- chalcopyrite AgGaSe$_{2}$: LDA volume of the unit cell (16 atoms) 375.4 Å³
- CuHfPSi in P4/nmm, no. 129: MACE-MPA-0 (machine-learned potential) volume of the unit cell (8 atoms) 121.5 Å³
- K4Li4SeSTe2 in I4mm: WC volume of the unit cell 620.8 Å³, number of formula units Z 2, volume per atom 25.87 Å³
- Al$_{2}$BC$_{2}$O$_{2}$Sc in P$\bar{3}$m1, no. 164: r2SCAN volume of the unit cell (8 atoms) 90.88 Å³, volume per atom 11.36 Å³
- La2CuO4 in P4/nmm: r2SCAN volume of the unit cell (14 atoms) 195.4 Å³, volume per atom 13.96 Å³
- Al$_{4}$CdP$_{4}$S in Cm, no. 8: PBEsol volume of the unit cell (20 atoms) 422.9 Å³, volume per atom 21.15 Å³
- GeSi$_{3}$W$_{2}$ in Pmma, no. 51: r2SCAN volume of the unit cell 165.8 Å³, number of formula units Z 2
- Rb2SnBr5Cl in I4mm: r2SCAN volume of the unit cell (18 atoms) 608.5 Å³
- BLaNRu in P4/nmm, no. 129: LDA volume of the unit cell (Z = 2) 107.4 Å³
- Ag$_{3}$CaY$_{5}$ in Amm2, no. 38: PET-OMat-S (machine-learned potential) volume of the unit cell (Z = 2) 502.6 Å³, volume per atom 27.92 Å³
- Cr$_{8}$O$_{21}$ in P$\bar{1}$, no. 2: r2SCAN+U volume of the unit cell 406.0 Å³, number of atoms in the cell 29, volume per atom 14.00 Å³
- PuIn2 in P6/mmm: rMS-RPBEl (remark: not the ground state) volume of the unit cell (Z = 1) 75.42 Å³